DFT results

* Mn₂SnSe₄ (space group I4̄2m): HSE06 hybrid DFT calculated E_g 1.86 eV
* MnPdCuGa (space group F4̄3m): r2SCAN meta-GGA total magnetic moment per atom 1.04 μB per atom
* TaNiAu (space group Imm2): r2SCAN meta-GGA rigidity modulus 56.9 GPa, Young's modulus E 157 GPa, Poisson's ratio 0.38, ρ_calc 16.1 g/cc, B 217 GPa, A^U 5.9
* HfTaRu2O8 (space group C2/m): DFT (PBEsol) total magnetic moment per atom 0.10 μB per atom
* KNO₃ phase IV: r2SCAN shifted to the HSE06 gap zero-frequency electronic refractive index 1.57, optical dielectric constant 2.48, optical constant n at 589 nm 1.59, long-wavelength refractive-index anisotropy 0.174, birefringence at a wavelength of 589 nm 0.186, Abbe number 44; vs experiment: refractive index 1.335 (at 589 nm, lower of two listed indices), size of the birefringence 0.172 (niter, single crystal, at 589 nm)
* CsCrVI₆ (space group P312): r2SCAN+U+rVV10 shifted to the HSE06 gap calculated excess of the optical onset over the energy gap 0.03 eV, direct optical absorption onset E_onset at 10 μm⁻¹ 2.49 eV, absorption coefficient at 589 nm from direct transitions 1.2 per μm, photovoltaic efficiency limit of a 0.5 μm film from direct optical transitions 22.9 %
* Sillén-type BaBiO₂Br: r2SCAN meta-GGA V_zz(Ba) 3.90 ×10²¹ V/m², η of the EFG at Ba 0.76, abs(C_Q) for Ba 22.3 MHz, max. NQR freq. (Ba) 12.2 MHz, V_zz(Bi) -37.5 ×10²¹ V/m², η of the EFG at Bi 0.41
* SrLaAgTe₂S (space group Cmcm): r2SCAN+SOC ratio of a-axis electrical conductivity to relaxation time at 600 K without doping 8.2e-05 ×10¹⁸ per Ω m s, ratio of a-axis electrical conductivity to relaxation time at 900 K without doping 0.0066 ×10¹⁸ per Ω m s, σ_b/τ (undoped, 600 K) 5.1e-05 ×10¹⁸ per Ω m s, σ_b/τ (undoped, 900 K) 0.0040 ×10¹⁸ per Ω m s, σ_c/τ (undoped, 600 K) 2.4e-05 ×10¹⁸ per Ω m s, σ_c/τ (undoped, 900 K) 0.0018 ×10¹⁸ per Ω m s
* LiMn(SO₄)(OH) (space group P2₁/c): r2SCAN+U and HSE06 strongest IR peak position 1106 cm-1, intensity of the strongest infrared line 811 km/mol, sum of infrared (IR) band intensities 5256 km/mol, highest LO frequency of the IR-active modes 3590 cm-1
* hexagonal LaPO₄: r2SCAN meta-GGA V_zz(O) 7.62 ×10²¹ V/m², η of the EFG at O 0.18, abs(C_Q) for O 4.72 MHz, max. NQR freq. (O) 1.41 MHz
* Gd₃Co₃Ga (space group Cmcm): r2SCAN meta-GGA Gd 5d projected DOS at the Fermi level (states/eV per Gd atom) 0.69, Gd 4f projected DOS at the Fermi level (states/eV per Gd atom) 0.035, Co 3d projected DOS at the Fermi level (states/eV per Co atom) 0.48, Ga 4s projected DOS at the Fermi level (states/eV per Ga atom) 0.026, Ga 4p projected DOS at the Fermi level (states/eV per Ga atom) 0.48
* amorphous Ge24Sb15Se40Te21: r2SCAN+rVV10 (remark: a learned potential made the glass) harmonic c_V at 500 K 0.261 J/g·K, harmonic c_V at 600 K 0.262 J/g·K
* RuAuSb6 (space group C2/m): r2SCAN+rVV10 minimum ruthenium–antimony bond distance d_min 2.61 Å, minimum gold–antimony bond distance d_min 2.73 Å
* (NH₄)₂HPO₄ (space group P2₁/c): r2SCAN+rVV10 bulk modulus B_0 22 GPa
* Sc2C (space group R-3m), neutral C vacancy, 36-atom cell: DFT-LDA (remark: doubtful: the average over energy may be far from the value at the Fermi level itself, and can even change the other way) density of states N(E) averaged over approximately E_F ± 0.4 eV 0.836 states/eV per atom
* LaMgIrGe₂ (space group I4̄m2): r2SCAN meta-GGA number of 4s electrons per germanium atom in filled states 1.4, occupied Ge 4s band centre relative to E_F -8.96 eV, number of 4p electrons per germanium atom in filled states 3.2, occupied Ge 4p band centre relative to E_F -3.03 eV
* MgTiZnIn (space group Pmmm): r2SCAN meta-GGA calculated E_g 0.00 eV
* Ni₂Fe₃Sn(PO₄)₆ (space group R3): r2SCAN+U B 129 GPa
* Cs₂LiAlCl₆ (space group Fm3̄m), +1.5% biaxial strain parallel to (111): vdW-DF-cx lowest ω_opt(Γ) (< 0 if imaginary) 61.09 cm-1
* CsAs₃O₈ (space group C2/c), p-type carriers: r2SCAN+SOC thermoelectric power at 300 K and a carrier density of 1e+18 cm⁻³ 641 uV/K, thermoelectric power at 300 K and a carrier density of 1e+19 cm⁻³ 443 uV/K, thermoelectric power at 300 K and a carrier density of 1e+20 cm⁻³ 249 uV/K, thermoelectric power at 300 K and a carrier density of 1e+21 cm⁻³ 78 uV/K
* Zr₆MoSn (space group Pm3̄): PET-MAD-S 1.6 (machine-learned potential) cell volume per atom 21.7 Å³ per atom
* Ba₅SnTe₆ (space group C2/m), native Te interstitial: r2SCAN+rVV10 with HSE06 band edges (remark: further charges may be stable) zero-phonon line energy E_ZPL for capture of an electron by the defect with charge +1 1.68 eV, relaxation energy E_rel (electron capture, initial charge +1) 0.52 eV, mean phonon energy ħω for electron capture at q = +1 12 meV, classical barrier height E_b for radiationless electron capture at defect charge +1 0.65 eV, emission peak energy for radiative electron capture in charge state +1 1.16 eV, photoluminescence linewidth at 300 K for recombination of a conduction-band electron with the defect in charge state +1 0.39 eV
* Ba₂VO₂F₅ (space group P1̄), p-type carriers: r2SCAN+SOC (remark: The holes are so heavy that they may hop rather than move in bands, which the calculation assumes) max. power factor/τ (T = 300 K) 1.9 ×10¹⁰ W/(m K² s), max. power factor/τ (T = 600 K) 1.6 ×10¹⁰ W/(m K² s), max. power factor/τ (T = 900 K) 1.5 ×10¹⁰ W/(m K² s)
* AuAlTe₂ (space group P4₂/m): r2SCAN+rVV10 shifted to the HSE06 gap calculated excess of the optical onset over the energy gap 0.53 eV, direct optical absorption onset E_onset at 10 μm⁻¹ 3.38 eV, absorption coefficient at 589 nm from direct transitions 0.00 per μm, photovoltaic efficiency limit of a 0.5 μm film from direct optical transitions 4.2 %